Computed values

the study of a defect in HSE06 (with r2SCAN's lattice and size correction) predicts that Ge on the Al site (Ge<sub>Al</sub>) in tetragonal aluminum bismuth arsenide Al<sub>2</sub>BiAs [I-42d] has a HSE06 donor charge transition level below the conduction band minimum of 0.17 eV, a HSE06 defect acceptor level above the VBM of 1.29 eV and a HSE06 ionization energy of the deepest defect level, measured from the nearer band edge of 0.17 eV.

r2SCAN+rVV10 predicts that monoclinic sodium chromium titanium telluride Na<sub>3</sub>Cr<sub>2</sub>TiTe<sub>6</sub> [C2/m] has a magnitude of the Cr spin magnetic moment with spin-orbit coupling of 3.22 Bohr magnetons, a magnitude of the Ti spin magnetic moment with spin-orbit coupling of 0.94 Bohr magnetons and a total spin mag. moment incl. SO coupling of 7.02 μB per formula unit.

r2SCAN+rVV10 with HSE06 band edges gives monolayer WTeS stacked on monolayer Mo<sub>0.25</sub>W<sub>0.75</sub>Te<sub>2</sub> (remark: this method failed a lab check: barrier for holes) a VBM of Mo<sub>0.25</sub>W<sub>0.75</sub>Te<sub>2</sub> relative to WTeS of 1.12 eV.

r2SCAN+rVV10 predicts that NaAuThTe3 [Cmcm] has an Au–Te nearest-neighbor distance of 2.76 Å, a Th–Te nearest-neighbor distance of 3.14 Å and a Na–Te nearest-neighbor distance of 3.30 Å.

r2SCAN+rVV10 with HSE06 band edges predicts that Nd on Hg's site in HgCdTe2 [P3m1] (remark: 4f levels left out) has a charge-state transition level (+/0) referenced to the VBM of 0.61 eV and a charge-state transition level (+/0) under the CBM of 0.00 eV.

r2SCAN with HSE06 band edges predicts that Al on the Ge site (Al<sub>Ge</sub>) in orthorhombic Cu<sub>6</sub>BaGe<sub>2</sub>S<sub>8</sub> [Pbcm] (crystallographic site 4d, (x, y, z) = (0.46, 0.96, 0.25)) has a charge-state transition level (0/-) referenced to the VBM of 0.09 eV and a charge-state transition level (0/-) under the CBM of 2.00 eV.

r2SCAN gives α-samarium(III) sulfide [Pnma] (at T = 600 K) a force from third-order IFCs as % of that from second-order IFCs at classical thermal displacements of 22, a percent 4-phonon contribution to τ⁻¹ of heat-carrying phonons of 10 and a coherence contribution to lattice thermal conductivity in percent of 19.

r2SCAN+rVV10 predicts that monoclinic Ga<sub>2</sub>Te<sub>2</sub>Se [Cc] (at T = 600 K) has a phonon frequency below which 50% of the heat is carried for a grain size of 100 nm of 33 1/cm and a phonon frequency below which 90% of the heat is carried for a grain size of 100 nm of 82 1/cm.

HSE06+D3 predicts that β-mercury sulfide [F-43m] has a formation energy per atom of -0.24 eV/atom. Measurements on it find a formation enthalpy of -53.97 kJ/mol (black, 298.16 K).

r2SCAN+SOC gives Sc3HfCo8 [R3m] a magnetic anisotropy constant K of 0.49 MJ/m³, a magneto-crystalline anisotropy energy E<sub>MCA</sub> of 0.063 meV per magnetic atom, a μ₀H_K of 2.1 T, a hardness parameter κ of 1.33, a theoretical limit of the magnetic energy product (BH)_max of 69 kJ/m³ and a spin magnetisation of 0.59 T.

GW (G₀W₀@r2SCAN) predicts that trigonal ordered W<sub>0.5</sub>Mo<sub>0.5</sub>Se<sub>0.25</sub>Te<sub>1.75</sub> [P3m1] has a calculated band-gap energy of 0.84 eV.

HSE06 gives diffusion of interstitial Be in zinc selenide (doubly positive) (remark: this method missed its lab check) a barrier to long-range migration in 3D of 1.09 eV.

r2SCAN predicts that D03 Ta3W [Fm-3m] (at 600 K) has an ω at 50% κ<sub>ph</sub> accumulation of 109 1/cm and an ω at 90% κ<sub>ph</sub> accumulation of 150 1/cm.

r2SCAN+rVV10 gives rutile RuO<sub>2</sub>(101) on monoclinic Al<sub>2</sub>O<sub>3</sub>(100) a closest atomic contact across the interface of 1.85 Å and an interface dipole potential of 0.204 eV.

r2SCAN+rVV10 with HSE06 band edges predicts that the rhombohedral MoS<sub>2</sub>(0001)/γ-Bi<sub>2</sub>MoO<sub>6</sub>(100) heterojunction has a VBM of MoS<sub>2</sub> relative to Bi<sub>2</sub>MoO<sub>6</sub> of 1.83 eV and a CBM of MoS<sub>2</sub> relative to Bi<sub>2</sub>MoO<sub>6</sub> of 0.20 eV.

r2SCAN with HSE06 band edges gives interstitial O in BaHf(PO4)2 [C2/m] (remark: further charges may be stable) a charge-state transition level (2+/+) under the CBM of 6.75 eV, a charge-state transition level (+/0) referenced to the VBM of 1.72 eV, a charge-state transition level (+/0) under the CBM of 5.10 eV, a charge-state transition level (0/2-) referenced to the VBM of 3.47 eV and a charge-state transition level (0/2-) under the CBM of 3.35 eV.